| Compound | Space group | Functional | Remark | Heat of formation [eV atom⁻¹] | lab value |
|---|---|---|---|---|---|
| rhombohedral BiI3 | - | r²SCAN+D4 | - | -0.5 | formation enthalpy = -150 kJ/mol (298 K) |
| MgHfO3 | Cmcm | LDA | doubtful: it includes the strain energy of another functional's geometry | -3.4 | - |
| Nb4Ru | R-3m, No. 166 | r2SCAN | - | -0.2 | - |
| NaDyNiWO6 | P21, No. 4 | r²SCAN+U | - | -2.5 | - |